Simulation summary

Crystal  Space group  Functional  Result
ZrLa$_4$Si$_2$O$_{12}$  R$\bar{3}$  DFT (r2SCAN)  unit-cell volume (hexagonal axes, Z = 3) 674.0 Å³
Ga$_4$N$_2$PSb  Cm  rev-vdW-DF2  unit cell volume (16 atoms) 284.3 Å³
CaSrRb$_2$As$_2$  P$\bar{4}$m2  SCAN  unit cell volume 223.3 Å³; number of formula units Z 1
Al$_7$Hf$_2$NaSi  P4/nmm  DFT (r2SCAN)  volume of the unit cell (22 atoms) 390.1 Å³; volume per atom 17.73 Å³
L12 Cu$_3$Au  Pm$\bar{3}$m  DFT-PBEsol  unit cell volume 51.94 Å³; number of atoms in the cell 4
Pd$_2$Y$_3$Si$_3$  Cmcm  DFT (r2SCAN)  conventional cell volume 628.5 Å³; number of atoms in the cell 32
Zr$_6$CN$_5$  P$\bar{3}$1m  DFT (r2SCAN)  unit-cell volume 146.7 Å³; number of formula units Z 1; volume per atom 12.23 Å³
In$_2$S$_2$BrI  Pmm2  r²SCAN+D3(BJ)  cell volume 171.7 Å³; number of atoms in the cell 6
AlTa$_6$Ge  Pm$\bar{3}$  DFT (r2SCAN)  volume of the conventional unit cell (8 atoms) 137.7 Å³
Bi$_2$Ca$_3$Ba$_3$SbH$_3$  R32  SevenNet-0 (machine-learned potential)  unit cell volume (hexagonal axes, 36 atoms) 1091 Å³
Hg8Cd7NiO16  C2/m  hybrid DFT (HSE06)  cell volume V 1032 Å³; number of atoms in the cell 64
Mg$_3$LuCaLiN$_4$  P2$_1$/m  DFT (r2SCAN)  unit cell volume (Z = 2) 246.4 Å³; volume per atom 12.32 Å³
Al$_3$Ir$_4$Li  I4/mmm  r²SCAN+rVV10  cell volume V 206.9 Å³; number of atoms in the cell 16
PrH$_2$  Fm$\bar{3}$m  r²SCANh  unit cell volume 171.8 Å³; number of formula units Z 4
InAuO$_2$  P6$_3$/mmc  optPBE-vdW  unit cell volume 123.5 Å³; number of formula units Z 2; volume per atom 15.44 Å³
SnFe$_{10}$Si  C2/m  DFT (r2SCAN)  unit cell volume 296.1 Å³; number of atoms in the cell 24
Sn$_3$Co$_3$As$_4$  C2/c  r²SCAN+rVV10  unit cell volume 712.8 Å³; number of atoms in the cell 40
Pb$_2$F$_3$  P$\bar{3}$  r²SCAN+rVV10  unit cell volume (80 atoms) 1502 Å³; volume per atom 18.78 Å³
Na2BaP2  I4/mmm  SCAN+rVV10  cell volume 243.9 Å³; number of atoms in the cell 10
BiSnSbTe$_4$  R3m  DFT (LDA)  cell volume V (hexagonal axes) 669.8 Å³; number of atoms in the cell 21
Al$_2$Ni$_3$Co$_3$Nb$_4$  Pm  hybrid DFT (HSE06)  conventional cell volume 156.2 Å³; number of atoms in the cell 12
NiVTe2  Pmna  DFT (r2SCAN)  conventional cell volume (Z = 4) 369.0 Å³
AlMg$_4$Ca$_5$  P4/mmm  DFT-PBEsol  unit cell volume 290.2 Å³; number of formula units Z 1
Ni$_4$Pt$_3$Ge$_4$  P3m1  PET-OMat-S (machine-learned potential)  conventional cell volume 159.3 Å³; number of atoms in the cell 11; volume per atom 14.48 Å³